HSE06 with spin–orbit coupling gives holes in Na3RuH7 (space group P42/mnm) (remark: The holes are so heavy that they may hop rather than move in bands, which the calculation assumes) a thermoelectric power at 300 K and a carrier density of 1e+18 cm⁻³ of 871 uV/K, a thermoelectric power at 300 K and a carrier density of 1e+19 cm⁻³ of 673 uV/K, a thermoelectric power at 300 K and a carrier density of 1e+20 cm⁻³ of 474 uV/K and a thermoelectric power at 300 K and a carrier density of 1e+21 cm⁻³ of 274 uV/K.

r2SCAN with spin–orbit coupling gives electrons in Ca3Ge2P4 (space group P21/c) (remark: The undoped crystal's own electrons and holes change the coefficient by 10 μV/K or more up to 10¹⁸ per cm³ at 900 K, and the second set's often at heavier doping and lower temperature too. Those values hang on the gap, and on giving electrons and holes the same relaxation time. r2SCAN usually makes a gap too narrow. HSE06 gives these bands a gap of 1.37 eV) a thermoelectric power at 300 K and a carrier density of 1e+18 cm⁻³ of -521 uV/K, a thermoelectric power at 300 K and a carrier density of 1e+19 cm⁻³ of -324 uV/K, a thermoelectric power at 300 K and a carrier density of 1e+20 cm⁻³ of -148 uV/K and a thermoelectric power at 300 K and a carrier density of 1e+21 cm⁻³ of -39 uV/K.

HSE06 with spin–orbit coupling predicts that electrons in Na3OCl (space group Pm-3m) has a thermoelectric power at 300 K and a carrier density of 1e+18 cm⁻³ of -370 uV/K, a thermoelectric power at 300 K and a carrier density of 1e+19 cm⁻³ of -183 uV/K and a thermoelectric power at 300 K and a carrier density of 1e+20 cm⁻³ of -54 uV/K.

r2SCAN with spin–orbit coupling gives holes in InAlO₃ (indium aluminum oxide) (space group R-3) a thermoelectric power at 300 K and a carrier density of 1e+18 cm⁻³ of 758 uV/K, a thermoelectric power at 300 K and a carrier density of 1e+19 cm⁻³ of 560 uV/K, a thermoelectric power at 300 K and a carrier density of 1e+20 cm⁻³ of 363 uV/K and a thermoelectric power at 300 K and a carrier density of 1e+21 cm⁻³ of 173 uV/K.

HSE06 with spin–orbit coupling predicts that n-type carriers in AgSb(SO₄)₂ (space group R-3) has a thermoelectric power at 300 K and a carrier density of 1e+18 cm⁻³ of -455 uV/K, a thermoelectric power at 300 K and a carrier density of 1e+19 cm⁻³ of -262 uV/K, a thermoelectric power at 300 K and a carrier density of 1e+20 cm⁻³ of -98 uV/K and a thermoelectric power at 300 K and a carrier density of 1e+21 cm⁻³ of -32 uV/K.

HSE06 with spin–orbit coupling predicts that holes in Ge₄SiS₆ (space group Cc) has a thermoelectric power at 300 K and a carrier density of 1e+18 cm⁻³ of 575 uV/K, a thermoelectric power at 300 K and a carrier density of 1e+19 cm⁻³ of 379 uV/K and a thermoelectric power at 300 K and a carrier density of 1e+20 cm⁻³ of 195 uV/K.

HSE06 with spin–orbit coupling gives n-type carriers in GeSiO₄ (space group I-4) a thermoelectric power at 300 K and a carrier density of 1e+18 cm⁻³ of -411 uV/K, a thermoelectric power at 300 K and a carrier density of 1e+19 cm⁻³ of -220 uV/K and a thermoelectric power at 300 K and a carrier density of 1e+20 cm⁻³ of -72 uV/K.

r2SCAN with spin–orbit coupling predicts that holes in Ge₂AsS₂ (space group C2/m) (remark: The undoped crystal's own electrons and holes change the coefficient by 10 μV/K or more up to 10²¹ per cm³ at 300 K, up to 10²¹ at 600 K and up to 10²¹ at 900 K, and the second set's often at heavier doping and lower temperature too. Those values hang on the overlap, and on giving electrons and holes the same relaxation time. r2SCAN can close a real gap. HSE06 gives these bands no gap) has a thermoelectric power at 300 K and a carrier density of 1e+18 cm⁻³ of 6 uV/K, a thermoelectric power at 300 K and a carrier density of 1e+20 cm⁻³ of 5 uV/K and a thermoelectric power at 300 K and a carrier density of 1e+21 cm⁻³ of 2 uV/K.

r2SCAN with spin–orbit coupling gives holes in ScAlCO (space group P6₃mc) a thermoelectric power at 300 K and a carrier density of 1e+18 cm⁻³ of 575 uV/K, a thermoelectric power at 300 K and a carrier density of 1e+19 cm⁻³ of 377 uV/K, a thermoelectric power at 300 K and a carrier density of 1e+20 cm⁻³ of 189 uV/K and a thermoelectric power at 300 K and a carrier density of 1e+21 cm⁻³ of 64 uV/K.

HSE06 with spin–orbit coupling predicts that n-type carriers in Mg₂TaN₃ (magnesium tantalum nitride) (space group C2/m) has a thermoelectric power at 300 K and a carrier density of 1e+18 cm⁻³ of -398 uV/K, a thermoelectric power at 300 K and a carrier density of 1e+19 cm⁻³ of -208 uV/K, a thermoelectric power at 300 K and a carrier density of 1e+20 cm⁻³ of -69 uV/K and a thermoelectric power at 300 K and a carrier density of 1e+21 cm⁻³ of -41 uV/K.

HSE06 with spin–orbit coupling predicts that holes in MgHgSeS (space group R3m) has a thermoelectric power at 300 K and a carrier density of 1e+18 cm⁻³ of 443 uV/K, a thermoelectric power at 300 K and a carrier density of 1e+19 cm⁻³ of 254 uV/K, a thermoelectric power at 300 K and a carrier density of 1e+20 cm⁻³ of 109 uV/K and a thermoelectric power at 300 K and a carrier density of 1e+21 cm⁻³ of 43 uV/K.

HSE06 with spin–orbit coupling predicts that holes in Al₂GeTe₄ (space group I-4) has a thermoelectric power at 300 K and a carrier density of 1e+18 cm⁻³ of 579 uV/K, a thermoelectric power at 300 K and a carrier density of 1e+19 cm⁻³ of 381 uV/K, a thermoelectric power at 300 K and a carrier density of 1e+20 cm⁻³ of 188 uV/K and a thermoelectric power at 300 K and a carrier density of 1e+21 cm⁻³ of 39 uV/K.

r2SCAN with spin–orbit coupling gives n-type carriers in CuInTeS (space group I2₁2₁2₁) (remark: The undoped crystal's own electrons and holes change the coefficient by 10 μV/K or more up to 10¹⁸ per cm³ at 600 K and up to 10¹⁹ at 900 K, and the second set's often at heavier doping and lower temperature too. Those values hang on the gap, and on giving electrons and holes the same relaxation time. r2SCAN usually makes a gap too narrow. HSE06 gives these bands a gap of 0.71 eV) a thermoelectric power at 300 K and a carrier density of 1e+18 cm⁻³ of -150 uV/K, a thermoelectric power at 300 K and a carrier density of 1e+19 cm⁻³ of -58 uV/K and a thermoelectric power at 300 K and a carrier density of 1e+20 cm⁻³ of -30 uV/K.

r2SCAN with spin–orbit coupling predicts that electrons in Sc3TlC (space group Pm-3m) (remark: The undoped crystal's own electrons and holes change the coefficient by 10 μV/K or more up to 10²⁰ per cm³ at 300 K, up to 10²⁰ at 600 K and up to 10²¹ at 900 K, and the second set's often at heavier doping and lower temperature too. Those values, of which some even have their sign reversed, hang on the overlap, and on giving electrons and holes the same relaxation time. r2SCAN can close a real gap. HSE06 gives these bands no gap) has a thermoelectric power at 300 K and a carrier density of 1e+18 cm⁻³ of -34 uV/K, a thermoelectric power at 300 K and a carrier density of 1e+19 cm⁻³ of -41 uV/K, a thermoelectric power at 300 K and a carrier density of 1e+20 cm⁻³ of -79 uV/K and a thermoelectric power at 300 K and a carrier density of 1e+21 cm⁻³ of -61 uV/K.

r2SCAN with spin–orbit coupling predicts that n-type carriers in Ca₄AsNSe (space group I4mm) has a thermoelectric power at 300 K and a carrier density of 1e+18 cm⁻³ of -394 uV/K, a thermoelectric power at 300 K and a carrier density of 1e+19 cm⁻³ of -205 uV/K and a thermoelectric power at 300 K and a carrier density of 1e+20 cm⁻³ of -65 uV/K.

HSE06 with spin–orbit coupling gives electrons in Ba2OTe (space group P4/nmm) a thermoelectric power at 300 K and a carrier density of 1e+18 cm⁻³ of -385 uV/K, a thermoelectric power at 300 K and a carrier density of 1e+19 cm⁻³ of -196 uV/K and a thermoelectric power at 300 K and a carrier density of 1e+20 cm⁻³ of -60 uV/K.